Simulation summary

compound & space group & method & result \\
\hline
Mg2Au3Al & Cmmm & r2SCAN & electronic density of states N(E$_{F}$) with SO coupling 0.26 per eV per atom \\
W3Te4S2 & P3m1 & r2SCAN+rVV10 & electronic density of states N(E$_{F}$) with SO coupling 0.07 per eV per atom \\
Hf3InC & Cmcm & r2SCAN & electronic density of states N(E$_{F}$) with SO coupling 0.51 per eV per atom \\
CrCuRbSeTe$_{2}$ & #11 & r2SCAN+rVV10 & electronic density of states N(E$_{F}$) with SO coupling 0.31 per eV per atom \\
AuInPtSr & #160 & r2SCAN & electronic density of states N(E$_{F}$) with SO coupling 0.44 per eV per atom \\
Ac$_{2}$N$_{4}$Pu & #139 & r2SCAN & electronic density of states N(E$_{F}$) with SO coupling 0.44 per eV per atom \\
ScHfRhZn & P4mm & r2SCAN & electronic density of states N(E$_{F}$) with SO coupling 0.75 per eV per atom; SOC-corrected cohesive energy 4.84 eV atom⁻¹ \\
In$_{2}$Ir$_{2}$PdSnY$_{3}$ & #38 & r2SCAN & electronic density of states N(E$_{F}$) with SO coupling 0.68 per eV per atom \\
Bi$_{3}$NZr$_{5}$ & #193 & r2SCAN & electronic density of states N(E$_{F}$) with SO coupling 0.65 per eV per atom \\
AlCuGaTa & #47 & r2SCAN & electronic density of states N(E$_{F}$) with SO coupling 0.23 per eV per atom \\
K2MnAuS4 & Fddd & r2SCAN+rVV10 & electronic density of states N(E$_{F}$) with SO coupling 0.10 per eV per atom \\
Lu$_{2}$PbPd$_{2}$ & #127 & r2SCAN & electronic density of states N(E$_{F}$) with SO coupling 0.52 per eV per atom \\